[r²SCAN] AgHg2BS4 (I-4, #82): net moment = 0.00 μB per formula unit
[r²SCAN] La6NpTa17O54 (P-1, #2): magnetic moment = 0.00 μB per formula unit
[r²SCAN] Pd4Pt3In (C2/m, #12): magnetic moment = 0.00 μB/formula unit
[r²SCAN] Y2Mg3Co2 (Cmmm, #65): total magnetic moment = 0.00 μB per formula unit